When MgZrGa (I4/mmm) is calculated with DFT-r2SCAN, the real part of the dielectric function at 633 nm is 3.0 and the ε$_2$ at 633 nm is 18.
We ran DFT-HSE06 on a (111) slab of Zr$_2$Ir$_6$B (Fm-3m, No. 225) (4.6-Å-thick slab) and found that its calculated energy gap is 0.00 eV.
We ran r2SCAN+rVV10 with HSE06 band edges on Te on the Zn site in ordered Cd$_{0.5}$Zn$_{0.5}$Te (P3m1, No. 156) (remark: further charges may be stable) and found that its emission linewidth at 300 K for hole capture by the -2 charge state is 0.34 eV.
When V2NiAl2B2 (Cmmm) is calculated with SevenNet-l3i5 (machine-learned potential), the Voigt–Reuss–Hill shear modulus is 95.25 GPa, the Hill-averaged Young's modulus is 241.3 GPa, the Poisson's ratio (Voigt–Reuss–Hill average) is 0.267, the longitudinal sound velocity v$_l$ (polycrystalline) is 7.594 km s⁻¹, the speed of sound (shear waves, polycrystal) is 4.284 km s⁻¹ and the Debye temperature (elastic) is 642.0 K.